DFT results

DFT-r2SCAN gives CoFeO4H2 (space group #6) a largest atomic moment of 3.73 μB, a magnetisation of 0.00 T and a lead of parallel spins over the best other order of -62 meV per magnetic atom.
DFT-PBE predicts that PbF2 (space group Fm-3m) (remark: doubtful) has a hole mass (harmonic mean over directions) of 5.334 m_e.